{"compound": "AlB5N5As", "space_group": "Cm", "method": "GFN1-xTB (tight binding)", "unit cell volume [Å³]": 281.8, "number of formula units Z": 2}
{"compound": "La3Ni", "space_group": "Pnma", "method": "optB88-vdW", "unit cell volume [Å³]": 474.6, "number of formula units Z": 4}